Computed values

With r²SCAN, we obtain for Ir3LaSi2 (P6/mmm, no. 191) a volume of the unit cell (6 atoms) of 100.7 Å³.
Calculations on MoPtSe3Te (Pm, no. 6) with r2SCAN+rVV10 yield a conventional cell volume (6 atoms) of 136.2 Å³ and a volume per atom of 22.70 Å³.
With r²SCAN, we obtain for Ag4Y3Ca (P4/mmm, no. 123) a cell volume V of 192.0 Å³, a number of formula units Z of 1 and a volume per atom of 24.00 Å³.
With GGA-PBE, we obtain for Rb2HfTe3 (Cmc21) a cell volume V of 1052 Å³, a number of atoms in the cell of 24 and a volume per atom of 43.85 Å³.
With r²SCAN, we obtain for Al3Cu2Ru (P-3m1, no. 164) a unit cell volume (Z = 1) of 78.16 Å³ and a volume per atom of 13.03 Å³.
Calculations on B2 YIr (Pm-3m) with HSE yield a unit-cell volume of 40.36 Å³ and a number of atoms in the cell of 2.
Calculations on Ag2HgSiSe2Te2 (Fmm2) with r²SCAN yield a unit cell volume of 922.1 Å³ and a number of atoms in the cell of 32.
Calculations on TiWZr2Si4 (Pm, no. 6) with MS-B86bl yield a unit cell volume of 127.7 Å³ and a number of formula units Z of 1.
Calculations on Rh2AlSi (P4/mmm, no. 123) with r²SCAN yield a cell volume (Z = 1) of 52.35 Å³.
Calculations on HgAsP (R3m) with SevenNet-0 (machine-learned potential) (remark: doubtful: it relaxed to a cell whose proportions differ from the given one's by over 8%) yield a cell volume V (hexagonal axes, 9 atoms) of 250.9 Å³.
With GGA-PBEsol, we obtain for Ga5NPAs3 (Cm, no. 8) a volume of the unit cell (Z = 2) of 388.3 Å³.
Calculations on Ga2AlInAs4 (I-4, no. 82) with PET-OMat-S (machine-learned potential) yield a unit cell volume (16 atoms) of 401.3 Å³.
Calculations on CoAg (P-6m2, no. 187) with GGA-PBEsol yield a unit cell volume of 27.52 Å³, a number of atoms in the cell of 2 and a volume per atom of 13.76 Å³.
With r2SCAN0, we obtain for KRbBr2 (Fm-3m, no. 225) a unit cell volume of 532.5 Å³ and a number of formula units Z of 4.
With LDA, we obtain for YMg2CP (P4mm, no. 99) a cell volume of 86.29 Å³, a number of atoms in the cell of 5 and a volume per atom of 17.26 Å³.
Calculations on Al5Ir4Ta (P4/mmm, no. 123) with OFR2 yield a unit cell volume of 139.6 Å³ and a number of atoms in the cell of 10.
Calculations on EuGaO3 (C2/m) with GGA-PBEsol yield a unit cell volume of 274.7 Å³, a number of atoms in the cell of 20 and a volume per atom of 13.73 Å³.
Calculations on La3Ge (Pm-3m, no. 221) with r²SCAN yield a unit cell volume of 116.8 Å³, a number of formula units Z of 1 and a volume per atom of 29.21 Å³.
Calculations on ZrGeO4 (I-4m2) with RPBE yield a cell volume V (12 atoms) of 156.5 Å³ and a volume per atom of 13.04 Å³.
Calculations on Cd3Al2O6 (R3m) with LDA yield a volume of the unit cell (hexagonal axes, 33 atoms) of 400.7 Å³.
Calculations on Pb2GeSi (P3m1, no. 156) with GGA-PBEsol yield a unit cell volume of 231.4 Å³ and a number of atoms in the cell of 8.
With PET-OMat-S+D3(BJ) (machine-learned potential), we obtain for Sn2CdMgP4 (I-4, no. 82) a conventional cell volume of 398.1 Å³ and a number of formula units Z of 2.
Calculations on SiSn (I-4, no. 82) with r²SCAN yield a cell volume of 536.9 Å³, a number of formula units Z of 10 and a volume per atom of 26.85 Å³.
With r²SCAN, we obtain for TiCs4O4 (P2_1/c, no. 14) a cell volume V (36 atoms) of 892.8 Å³.
Calculations on cristobalite-type BPO4 with r²SCAN yield a unit cell volume (Z = 2) of 125.9 Å³ and a volume per atom of 10.49 Å³.
Calculations on NiPtSi2 (Pmc2_1, no. 26) with r²SCAN yield a volume of the conventional unit cell (Z = 2) of 107.7 Å³.
Calculations on Cu2AgPO4 (P-1, no. 2) with r2SCAN+rVV10 yield a conventional cell volume of 929.6 Å³ and a number of atoms in the cell of 80.
Calculations on zinc-blende CdTe (F-43m, no. 216) with r²SCAN yield a unit cell volume (Z = 4) of 282.0 Å³.
Calculations on CrZn3Tl2Se4 (P-4m2) with rev-vdW-DF2 yield a cell volume V of 236.4 Å³ and a number of formula units Z of 1.
With GGA-PBEsol, we obtain for GaAu2AlBa (I-4m2, no. 119) a conventional cell volume of 223.4 Å³ and a number of atoms in the cell of 10.
Calculations on K2TaSBr5 (I4mm) with r²SCAN yield a unit cell volume (18 atoms) of 565.2 Å³.
With rev-vdW-DF2, we obtain for WMoS4 (Pmma) a conventional cell volume (12 atoms) of 215.8 Å³.